crystal & space group & theory & result \\
\hline
F5Fe3O2 & P21/c, #14 & r²SCAN+U & unit cell volume 464.0 Å³; number of formula units Z 4 \\
InPt2U & I4/mmm, #139 & DFT (PBEsol) & cell volume 153.0 Å³; number of atoms in the cell 8 \\
C28H32B2N8O2S4U & P-1, #2 & r²SCAN+rVV10 & volume of the unit cell 800.0 Å³; number of atoms in the cell 77; volume per atom 10.39 Å³ \\
As2GaIn & P3m1, #156 & DFT-LDA & volume of the unit cell 100.7 Å³; number of formula units Z 1; volume per atom 25.19 Å³ \\
CdMgTe2 & P3m1 & r2SCAN meta-GGA & cell volume 138.0 Å³; number of formula units Z 1; volume per atom 34.51 Å³ \\
Cu5Mg3 & C222, #21 & DFT (PBEsol) & unit-cell volume (Z = 2) 222.0 Å³ \\
CHf3Ta & Pm-3m, #221 & WC & volume of the unit cell 89.30 Å³; number of atoms in the cell 5; volume per atom 17.86 Å³ \\
AlGaSb2 & I-42d, #122 & r²SCAN+rVV10 & cell volume V 461.1 Å³; number of formula units Z 4 \\
Nb3In6Si & C2/m & r2SCAN meta-GGA & conventional cell volume 1762 Å³; number of atoms in the cell 80 \\
C5MoNbSi3 & R3m, #160 & r2SCAN meta-GGA & cell volume V (hexagonal axes, Z = 3) 349.1 Å³ \\
CdI2-type I2Mg & - & rev-vdW-DF2 & cell volume 102.6 Å³; number of formula units Z 1 \\
TiSi & F-43m & DFT (PBEsol) & unit-cell volume 187.2 Å³; number of formula units Z 4 \\
InS2Y & R-3m, #166 & r2SCAN meta-GGA & conventional cell volume (hexagonal axes, 12 atoms) 309.1 Å³ \\
O7P2V & P-1, #2 & r2SCAN meta-GGA & volume of the conventional unit cell 250.4 Å³; number of formula units Z 2 \\
CoPS & Pmn21, #31 & r2SCAN meta-GGA & cell volume V 80.64 Å³; number of formula units Z 2 \\
Mg2N2Zr & P-3m1, #164 & r²SCAN+rVV10 & unit cell volume (Z = 1) 68.00 Å³ \\
ferroelectric LiNbO3 & R3c, #161 & r2SCAN meta-GGA & unit cell volume (hexagonal axes) 317.4 Å³; number of atoms in the cell 30; volume per atom 10.58 Å³ \\
γ-GaSe & - & SevenNet-l3i5+D3(BJ) (machine-learned potential) & conventional cell volume (hexagonal axes) 294.5 Å³; number of atoms in the cell 12 \\
Na3Np2S6Y & C2/m, #12 & r2SCAN meta-GGA & conventional cell volume 566.6 Å³; number of formula units Z 2; volume per atom 23.61 Å³ \\
CsI3 & R-3m, #166 & DFT (PBE) & conventional cell volume (hexagonal axes, Z = 3) 624.0 Å³; volume per atom 52.00 Å³ \\
Ti2CuAg3 & P-6m2 & HSE06 hybrid DFT & cell volume V (Z = 1) 97.08 Å³; volume per atom 16.18 Å³ \\
AlCo4Pt4 & I4/mmm, #139 & DFT-LDA & volume of the conventional unit cell 226.3 Å³; number of atoms in the cell 18 \\
MoRh2W & Pmmm, #47 & HISS & volume of the unit cell (4 atoms) 56.88 Å³ \\
Ba2SrIr & Cmcm & r²SCAN+rVV10 & cell volume 627.0 Å³; number of formula units Z 4 \\